Calculations on Pd2CuZn3 (space group P4/mmm) with DFT-r2SCAN yield a Bader volume averaged over Pd sites of 16.6 Å³, a Bader volume averaged over Cu sites of 12.8 Å³ and a Bader volume averaged over Zn sites of 11.5 Å³.
Calculations on Sr3In2O5F2 (space group I4/mmm) with DFT-r2SCAN yield an incompressibility of 110 GPa.
Calculations on Fe2CoB2(1 0 1) surface (space group P4/mbm) (thickness t = 3.8 Å) with DFT-r2SCAN (remark: doubtful) yield an E_surf of 2.93 J/m2.
Calculations on zinc-blende magnesium selenide (space group F-43m) (strained +1.2% in shear between [001] and [110]) with DFT-r2SCAN yield an E_strain of 0.312 meV atom⁻¹ and a shear stress of 0.320 GPa.
With DFT-r2SCAN, we obtain for CePr3Pm2N6 (space group C2/m) an average interband contribution to Im(ε) in the 800–2500 nm range of 5.8.
With DFT-r2SCAN, we obtain for Ti3Rh5 (space group Pbam) a ΔHf of -0.84 eV/atom.
Calculations on Sc3SeS2 (space group P63/mmc) (spin-orbit: if heavy) with r²SCAN with the coupling to phonons yield a γ (r2SCAN, with SOC correction if any) of 13.33 mJ/(mol K²).
Calculations on Lu2SeS2 (space group Immm) (temperature: 300, mass of: Se, mass: 127.6) with Boltzmann equation in r²SCAN+rVV10, with Se's mass set to 127.6 yield an off-diagonal share of the phonon thermal conductivity at 300 K from r2SCAN Boltzmann transport with one atomic species assigned a different mass of 0.97 %, a four-phonon contribution to the total scattering rate of heat-carrying phonons at 300 K with one element's mass modified (BTE, r2SCAN) of 14.9 %, a κ-weighted median phonon MFP at 300 K with mass substitution on one element (Boltzmann transport, r2SCAN meta-GGA) of 39.2 nm, a κL along a at 300 K (BTE, r2SCAN, one element's mass modified) of 9.50 W/(m·K), a κl,b (300 K, BTE, r2SCAN, mass substitution on one element) of 7.71 W/(m·K) and a r²SCAN Boltzmann transport lattice thermal conductivity κ_lat along c at 300 K with an artificial mass for one element of 4.73 W/(m·K).
Calculations on VIrSi (space group F-43m) with DFT-r2SCAN yield a r2SCAN band gap without spin-orbit coupling of 0.46 eV.
With r²SCAN+rVV10, we obtain for GaGe2Bi (space group I-42d) an unscreened Drude ħω_p of 1.55 eV, a lowest plasmon energy ħω_pl of 14.91 eV, a total solar absorptance of an opaque surface of 52 %, a light transmittance τv of a 10 nm layer of 30 %, a hyperbolic bandwidth of 0.00 eV and an average interband contribution to Im(ε) in the 800–2500 nm range of 18.
Calculations on free carriers (electrons) in Ba3(BO3)P (space group P63/mmc) with r²SCAN + spin-orbit coupling yield an absolute Seebeck coefficient S(T = 900 K) at doping level N = 1e+18 cm⁻³ of -720 uV/K, an absolute Seebeck coefficient S(T = 900 K) at doping level N = 1e+19 cm⁻³ of -522 uV/K, an absolute Seebeck coefficient S(T = 900 K) at doping level N = 1e+20 cm⁻³ of -326 uV/K and an absolute Seebeck coefficient S(T = 900 K) at doping level N = 1e+21 cm⁻³ of -149 uV/K.
Calculations on Ti4GeC2Se (space group P-6m2) with DFT-r2SCAN yield a G of 119 GPa, a Young's modulus of 289 GPa, a ν of 0.21, a density ρ of 5.69 g/cm^3, a bulk modulus of 166 GPa and a universal anisotropy factor AU of 0.04.
Calculations on antisite sulfur on the germanium sublattice in Ag2GeS3 (space group Cmc21) (in the growth limit that most favours this defect) with r²SCAN with HSE06 band edges (remark: further charges may be stable) yield a ΔHf (EF = E_VBM + Eg/2) of 1.15 eV.
Calculations on Ta3Ni2Si (space group Fd-3m) with DFT-r2SCAN yield an energy below which phonons contribute half of the electrical resistivity at 77 K of 12 meV.
Calculations on Cs2La2ZnCdSe6 (space group Amm2) with DFT-r2SCAN yield an εs of 11.0.
With r²SCAN+U, we obtain for CsNiPdF6 (space group C2) an EFG Vzz (Cs) of -13.6 ×10²¹ V/m², an asymmetry parameter of the electric field gradient at Cs of 0.23, an unsigned quadrupole coupling constant (QCC) of Cs of 1.13 MHz, a highest Cs NQR frequency of 0.241 MHz, an EFG Vzz (Ni) of 2.42 ×10²¹ V/m² and an asymmetry parameter of the electric field gradient at Ni of 0.04.
With DFT-HSE06, we obtain for TiRuIrAl (space group F-43m) a computed band gap of 0.94 eV.
With DFT-r2SCAN, we obtain for BaPtP2O7 (space group Pnma) a ΔE_hull of 0.0 meV atom⁻¹, a cohesive energy (E_coh) of 5.46 eV/atom, a density ρ of 5.18 g/cm^3 and a SOC-corrected formation energy of -2.332 eV/atom.
Calculations on Sb3AsTe6(1 0 -2) surface (space group P21/m) (Te-terminated, with Te and Te beneath) with r²SCAN+rVV10 yield a displacement of surface tellurium atoms away from the middle of the slab of 0.33 angstrom.
Calculations on aluminium phosphate (space group P21) with DFT-r2SCAN yield a ΔE_hull of 10 meV atom⁻¹, a cohesive energy (E_coh) of 5.91 eV/atom and a density ρ of 2.20 g/cm^3. Experiment gives AlPO4 (trigonal, P3121) a density of 2.566 g/cm³ (293 K).
Calculations on a lithium interstitial in Ge(SO3)2 (space group P21/c) (in the growth limit that most favours this defect) with r²SCAN with HSE06 band edges yield a ΔHf (EF = E_VBM + Eg/2) of 1.26 eV.
With DFT-r2SCAN, we obtain for Ga2AlInAs2Sb2 (space group C2/m) a density ρ of 5.026 g/cm^3, a mean nearest-neighbour (NN) spacing of 2.569 angstrom, a lattice constant a of 14.82 angstrom, a lattice parameter b of 8.521 angstrom, a c-axis lattice parameter of 8.647 angstrom and a cell angle beta (conventional cell) of 125.3 deg.
With DFT-r2SCAN, we obtain for HfCoNiAl (space group F-43m) a L* of 78, a CIE 1976 a* coordinate of -5, a b* coordinate in CIELAB colour space of 17 and a chroma C* of 18.
With BEEF-vdW, we obtain for RhPt4Au4 (space group I4/mmm) a volume of 16.9 Å³/atom.